Calculated properties

| Crystal | Symmetry | Theory | Result |
|---|---|---|---|
| Cu$_{10}$Al$_7$ | C2/m | r2SCAN | hull distance 4 meV/atom; cohesive energy (E$_{coh}$) 4.00 eV atom⁻¹; DOS at the Fermi level 0.20 per eV per atom; bare linear specific-heat coefficient γ$_b$ 8.2 mJ/(mol K²); mass density 6.06 g cm⁻³ |
| VNi$_2$Pt$_2$ | C2/c | r2SCAN | hull distance 77 meV/atom; cohesive energy (E$_{coh}$) 5.39 eV atom⁻¹; DOS at the Fermi level 1.00 per eV per atom; bare linear specific-heat coefficient γ$_b$ 11.85 mJ/(mol K²); mass density 14.42 g cm⁻³; E$_{form}$ (SOC) -0.319 eV atom⁻¹ |